Calculated properties

Na2W4O13 (P-1); r2SCAN; unit cell volume: 525.5 Å³; number of atoms in the cell: 38; volume per atom: 13.83 Å³
orthorhombic RuOsAl₆ (Cmmm); HSE06; unit cell volume: 554.2 Å³; number of atoms in the cell: 32
LuRh (Pm-3m); r2SCAN; unit cell volume (2 atoms): 37.02 Å³; volume per atom: 18.51 Å³
wurtzite Si₀.₅Ge₀.₅; LDA; unit cell volume (4 atoms): 82.28 Å³